Simulation summary

Crystal, Space group, Functional, Result
ZrCl4, P2/c, PET-MAD-S 1.6+D3(BJ) (machine-learned potential), unit cell volume (10 atoms) 273.7 Å³; volume per atom 27.37 Å³
PdI2Br, Pmmn, r2SCAN+rVV10, unit cell volume 236.6 Å³; number of atoms in the cell 8
tetragonal Nb2WRh9, P4/mmm, DFT (r2SCAN), unit cell volume (12 atoms) 172.0 Å³
rhombohedral HgZn2S3, R3m, DFT (r2SCAN), unit cell volume (hexagonal axes) 388.0 Å³; number of formula units Z 3; volume per atom 21.55 Å³
monoclinic strontium bromide iodide, P21/c, r2SCAN+rVV10, unit cell volume 432.7 Å³; number of atoms in the cell 12
monoclinic K2PmDySe4, P2/m, r2SCAN+rVV10, unit cell volume 233.7 Å³; number of atoms in the cell 8
LaRuNi, Imma, DFT (r2SCAN), unit cell volume (12 atoms) 210.4 Å³
rhombohedral Na4BiNp3S8, R-3m, DFT (r2SCAN), "unit cell volume (hexagonal axes, 48 atoms) 1157 Å³; volume per atom 24.10 Å³"
monoclinic AgHg2GaSe3S, Cm, hybrid DFT (HSE06), unit cell volume (16 atoms) 421.7 Å³
tetragonal Sc2In2AlN5, I4mm, DFT-PBE, unit cell volume 232.4 Å³; number of formula units Z 2
InAl3Sb4, Pmm2, PBEsol+D3, unit cell volume 242.0 Å³; number of formula units Z 1
trigonal CaZn2AsBi, P3m1, PET-OMAD-S (machine-learned potential), unit cell volume (Z = 1) 117.2 Å³